Crystal, Symmetry, Case, lab value, Theory, Result
Al4PAs3, "Pm, no. 6", -, -, GGA-PBEsol, lowest optical phonon at the zone centre (negative if imaginary) 68.78 cm⁻¹; mean electronic relative permittivity 9.272; mean linear thermal expansion coefficient at 300 K 3.683 10⁻⁶/K; mean Grüneisen parameter at 300 K 0.515; heat capacity at constant pressure at 300 K 174.40 J/(mol K); entropy at 298.15 K 207.52 J/(mol K)
Sc6Ni2Al, Immm, -, -, r²SCAN, energy above hull 0.0 meV/atom; cohesive energy 4.48 eV/atom; states at Fermi level 0.79 per eV per atom; unenhanced Sommerfeld coefficient 16.83 mJ/(mol K²); density 3.85 g/cm³
B2 MnNi, "Pm-3m, no. 221", -, "MnNi (L1_0, P4/mmm): Sommerfeld coefficient 0.62 mJ/(mol K²) (low-temperature specific heat)", r²SCAN, energy above hull 0.0 meV/atom; cohesive energy 4.23 eV/atom; states at Fermi level 0.51 per eV per atom; unenhanced Sommerfeld coefficient 2.40 mJ/(mol K²); density 7.57 g/cm³
Ti5Al3, "I4/mcm, no. 140", lattice parameters set to Zr5Al3 values, -, PBEsol+DMFT, electronic heat capacity coefficient γ 56.584 mJ/(mol K²)
Rh2PdInB, "P4/mmm, no. 123", -, -, r²SCAN, energy above hull 29 meV/atom; cohesive energy 5.16 eV/atom; states at Fermi level 0.10 per eV per atom; unenhanced Sommerfeld coefficient 1.15 mJ/(mol K²); density 10.3 g/cm³
bcc hafnium (Hf), -, -, "density 12.61 g/cm³ (bcc, 2273 K); Hf (P63/mmc): cohesive energy 6.418 eV per atom (enthalpy of atomisation); Hf (α, A3, P63/mmc): Sommerfeld coefficient 2.21 mJ/(mol K²)", r²SCAN, energy above hull 208 meV/atom; cohesive energy 6.15 eV/atom; states at Fermi level 1.79 per eV per atom; unenhanced Sommerfeld coefficient 4.21 mJ/(mol K²); density 13.38 g/cm³; formation energy with spin-orbit coupling 0.208 eV/atom
Y3RuCu2, "P4/mmm, no. 123", -, -, r²SCAN, energy above hull 6 meV/atom; cohesive energy 4.69 eV/atom; states at Fermi level 0.57 per eV per atom; unenhanced Sommerfeld coefficient 8.04 mJ/(mol K²); density 6.71 g/cm³
Mn5GaSe8, "F-43m, no. 216", -, -, r²SCAN, energy above hull 32 meV/atom; cohesive energy 3.59 eV/atom; states at Fermi level 0.32 per eV per atom; unenhanced Sommerfeld coefficient 10.5 mJ/(mol K²); density 5.23 g/cm³
LaYMo2Si2C, Cm, -, -, r²SCAN, energy above hull 16 meV/atom; cohesive energy 5.78 eV/atom; states at Fermi level 0.22 per eV per atom; unenhanced Sommerfeld coefficient 3.64 mJ/(mol K²); density 6.24 g/cm³
Pt3Ni, "P4/mmm, no. 123", -, -, PBEsol+DMFT, electronic heat capacity coefficient γ 21.344 mJ/(mol K²)
InS9, "R-3, no. 148", -, -, "r2SCAN, harmonic", ratio of the lowest phonon gap's upper edge to its lower (1 if there is no gap) by r2SCAN 1.09; zero-point energy by r2SCAN 40.0 meV per atom; vibrational entropy at 298 K by r2SCAN 319 J/(mol K)
Y3Ru2Ir, "P4/mmm, no. 123", -, -, r²SCAN, energy above hull 52 meV/atom; cohesive energy 5.84 eV/atom; states at Fermi level 0.50 per eV per atom; unenhanced Sommerfeld coefficient 7.08 mJ/(mol K²); density 9.33 g/cm³; formation energy with spin-orbit coupling -0.485 eV/atom